| Compound | Space group | Functional | Unit-cell volume [Å³] | Number of atoms in the cell |
|---|---|---|---|---|
| Cu4SiGeSe6 | Cm, No. 8 | PET-OMat-S (machine-learned potential) | 524.0 | 24 |